Computed values

crystal & symmetry & theory & remark & result \\
\hline
Li2NbF6 & P-31m & DFT-r2SCAN & - & unit cell volume (Z = 1) 96.75 Å³ \\
Be$_2$Cd$_5$S$_7$ & R3m, no. 160 & PET-OMat-S (machine-learned potential) & - & unit cell volume (hexagonal axes, Z = 3) 952.0 Å³ \\
ZB InP & - & PET-MAD (a learned potential that was trained on r2SCAN), at its own relaxed structure and not DFT's & - & cell volume 205.8 Å³; number of formula units Z 4 \\
Al$_2$O$_4$V & Imma, no. 74 & DFT-r2SCAN & - & conventional cell volume (Z = 4) 267.4 Å³; volume per atom 9.550 Å³ \\
Ag$_2$HgS$_2$SeSnTe & Cm, no. 8 & HISS+SOC & - & volume of the unit cell 438.1 Å³; number of formula units Z 2 \\
B$_3$Ca$_5$FO$_9$ & Cm, no. 8 & r2SCAN0 & - & unit cell volume (Z = 2) 447.8 Å³; volume per atom 12.44 Å³ \\
HgS$_3$Se$_3$Zn$_5$ & P3m1, no. 156 & Stillinger-Weber (force field) & - & cell volume (12 atoms) 267.0 Å³ \\
AgCo$_7$ & Fm$\bar{3}$m, no. 225 & DFT-PBEsol & - & unit cell volume 358.4 Å³; number of formula units Z 4 \\
ClO$_2$Rb & C2/c, no. 15 & DFT-PBEsol & - & unit-cell volume 381.2 Å³; number of formula units Z 4; volume per atom 23.82 Å³ \\
Be3Zn3SeTe5 & P3m1 & MACE-MPA-0 (machine-learned potential) & - & unit cell volume 304.5 Å³; number of formula units Z 1; volume per atom 25.37 Å³ \\
H$_6$LiNa$_2$Rh & P$\bar{3}$m1, no. 164 & PET-MAD-S 1.6 (machine-learned potential) & - & unit-cell volume 114.7 Å³; number of atoms in the cell 10 \\
MgN$_5$Nb$_2$Sc & P2/m, no. 10 & DFT-r2SCAN & - & volume of the conventional unit cell 465.1 Å³; number of atoms in the cell 36 \\
In$_6$S$_7$ & P2$_1$/m, no. 11 & DFT-r2SCAN & - & volume of the unit cell 609.2 Å³; number of formula units Z 2; volume per atom 23.43 Å³ \\
Ag$_3$RhY$_4$ & P4/mmm, no. 123 & DFT-r2SCAN & - & volume of the unit cell 182.3 Å³; number of atoms in the cell 8 \\
orthorhombic tridymite (O$_2$Si) & C222$_1$, no. 20 & MACE-MPA-0 (machine-learned potential) & - & volume of the conventional unit cell 378.9 Å³; number of atoms in the cell 24 \\
hexagonal B$_2$Hf & - & DFT (LDA) & - & unit-cell volume 28.54 Å³; number of formula units Z 1; volume per atom 9.513 Å³ \\
Sc5Se4S & I4/m & DFT-r2SCAN & - & cell volume V 398.0 Å³; number of formula units Z 2; volume per atom 19.90 Å³ \\
Bi$_4$Sc$_5$Se & I4/mmm, no. 139 & DFT-PBEsol & - & unit-cell volume 499.0 Å³; number of formula units Z 2 \\
Ca$_2$Cu$_2$Ir & C2/c, no. 15 & DFT-r2SCAN & - & unit-cell volume (20 atoms) 385.6 Å³; volume per atom 19.28 Å³ \\
C$_3$GePb$_3$Sn & P3m1, no. 156 & optB86b-vdW & - & cell volume 172.9 Å³; number of atoms in the cell 8; volume per atom 21.62 Å³ \\
Fe$_7$HRh & Pmm2, no. 25 & DFT-r2SCAN & - & unit cell volume (Z = 1) 99.72 Å³; volume per atom 11.08 Å³ \\
Ag$_2$CaMg$_2$Pd & P$\bar{3}$m1, no. 164 & DFT-PBEsol & - & unit cell volume (Z = 1) 114.0 Å³ \\
Cd$_8$HfHg$_3$Se$_{12}$ & P1, no. 1 & r2SCAN+rVV10 & - & cell volume V (24 atoms) 686.6 Å³ \\
B$_6$InP$_7$ & Fmm2, no. 42 & PBE+D3 & - & cell volume (56 atoms) 986.6 Å³ \\
6H-MnO$_3$Sr & - & r2SCAN+U & - & cell volume (Z = 6) 341.7 Å³ \\
AlPS$_4$ & I222, no. 23 & r2SCAN+D3(BJ) & - & unit cell volume (Z = 2) 290.1 Å³; volume per atom 24.18 Å³ \\
Rb2CuAuCl6 & I4/mmm & r2SCAN+D3(BJ) & - & unit cell volume (Z = 2) 515.7 Å³; volume per atom 25.79 Å³ \\
AuNi$_5$Zn$_6$ & Pmmm, no. 47 & SevenNet-0 (machine-learned potential) & doubtful: it relaxed to a cell whose proportions differ from the given one's by over 8% & unit cell volume (12 atoms) 153.2 Å³ \\
NbNdO$_6$Ti & P2$_1$/c, no. 14 & DFT-r2SCAN & - & unit cell volume 443.5 Å³; number of atoms in the cell 36 \\
Hg$_2$O$_7$Sb$_2$ pyrochlore & - & DFT-r2SCAN & - & unit cell volume (88 atoms) 1124 Å³ \\
Br$_2$CsMn$_2$Sb & P$\bar{1}$, no. 2 & DFT-r2SCAN & - & volume of the unit cell (48 atoms) 1681 Å³; volume per atom 35.03 Å³ \\
Na$_3$Pt$_2$Se$_4$Tl & P2$_1$, no. 4 & DFT-r2SCAN & - & unit cell volume (20 atoms) 476.6 Å³; volume per atom 23.83 Å³ \\